Crystal & Symmetry & Case & Theory & Remark & Result \\
\hline
Ti3Mo2 & R-3m & -1% biaxial strain in the (0001) plane & DFT (PBEsol) & - & cell volume per atom 15.5 Å³/atom \\
cubic WMo$_3$ intermetallic & Fm$\bar{3}$m & - & DFT (r2SCAN) & - & α$_V$/3 at 100 K 2.9 ×10⁻⁶ K⁻¹; α$_V$/3 at 200 K 4.4 ×10⁻⁶ K⁻¹; α$_V$/3 at room temperature 4.8 ×10⁻⁶ K⁻¹; α$_V$/3 at 400 K 5.0 ×10⁻⁶ K⁻¹; α$_V$/3 at 500 K 5.1 ×10⁻⁶ K⁻¹; α$_V$/3 at 700 K 5.2 ×10⁻⁶ K⁻¹ \\
tetragonal WAlGe (tungsten aluminum germanide) & I4mm & - & DFT (r2SCAN) & - & ε$_2$ at 3 eV excluding the intraband (Drude) term 14; ε$_2$ at 5 eV excluding the intraband (Drude) term 21 \\
tetragonal V$_2$MoGe (vanadium molybdenum germanide) & P4$_2$/mmc & - & DFT (r2SCAN) & - & 400–700 nm absorption cross section per volume of a sphere in water in the small-particle limit 9.3 μm²/μm³; 700–1350 nm absorption cross section per volume of a sphere in water in the small-particle limit 3.2 μm²/μm³ \\
monoclinic CsRb$_5$Au$_2$Br$_4$ (cesium rubidium gold bromide) & C2/m & - & hybrid DFT (HSE06) & doubtful: it includes the strain energy of another functional's geometry & ΔE$_{mix}$ vs. Immm Rb$_3$AuBr$_2$ and Immm Cs$_3$AuBr$_2$ 2.239 meV per atom \\
cubic BaPtSi (barium platinum silicide) & P2$_1$3 & - & hybrid DFT (HSE06) & - & calculated band-gap energy 0.00 eV \\
tetragonal Na$_2$MgZnAs$_2$ (sodium magnesium zinc arsenide) & P$\bar{4}$m2 & - & PET-OMat-S (machine-learned potential) & - & B$_0$ 40 GPa \\
triclinic C$_{32}$H$_{26}$N$_2$O$_{12}$ & P$\bar{1}$ & - & r2SCAN+rVV10 & - & m$_e$* (DOS) 16 m0; effective density of states in the conduction band at room temperature 1.6e+21 per cm³; energy separation between the two lowest conduction bands 1.18 eV; effective hole mass 41 m0; DOS effective mass m*$_{DOS}$ (holes) 11 m0; N$_v$ at room temperature 9.4e+20 per cm³ \\
hexagonal Nd$_2$Ni$_{12}$P$_7$ (neodymium nickel phosphide) & P$\bar{6}$ & - & DFT (r2SCAN) & - & N(E$_F$) 0.45 per eV per atom \\
monoclinic Mg$_2$Ag$_2$Au$_3$ intermetallic & C2/m & - & DFT (r2SCAN) & - & formation energy -0.33 eV/atom \\
CdSO4 & Cmcm & - & DFT (r2SCAN) & - & ε(0) 9.8 \\
cubic perovskite CsCaF$_3$ & - & Ca antisite on the Cs site, in the growth that favours it most & r2SCAN with HSE06 band edges & - & ΔE$_f$(q = +1) with the Fermi energy at the VBM -5.54 eV; ΔE$_f$(q = 0) with the Fermi energy at the VBM 2.50 eV; ΔE$_f$(q = -1) with the Fermi energy at the VBM 11.09 eV; ΔE$_f$(q = -2) with the Fermi energy at the VBM 20.50 eV; ΔE$_f$(q = -3) with the Fermi energy at the VBM 30.26 eV \\
tetragonal BaGaAlSe$_4$ (barium gallium aluminum selenide) & P4/nbm & +1.5% biaxial strain in the (001) plane & MACE-MPA-0 (machine-learned potential) & - & cell volume per atom 30.8 Å³/atom \\
cubic Ni$_2$As (nickel arsenide) & Fm$\bar{3}$m & (111)-oriented surface, 15.6 Å film & DFT (LDA) & - & workfunction 4.86 eV \\
hexagonal Nb$_2$FeCo$_3$ intermetallic & P6$_3$/mmc & - & DFT (r2SCAN) & - & Drude plasma energy ħΩ_p 1.92 eV; root-mean-square Fermi velocity 1.26 ×10⁵ m/s; interconnect figure of merit ρλ 18.5 ×10⁻¹⁶ Ω m²; plasma frequency along the direction where it is lowest 1.82 eV; largest principal value of ω$_p$ 2.10 eV; best-axis ρλ 15.2 ×10⁻¹⁶ Ω m² \\
monoclinic Na1 O8 P2 Pu1 & C2/m & - & r2SCAN+U & - & Pu-site μ$_{spin}$ magnitude (incl. SOC) 2.66 μB; net spin magnetisation including spin-orbit coupling 2.86 μB per formula unit \\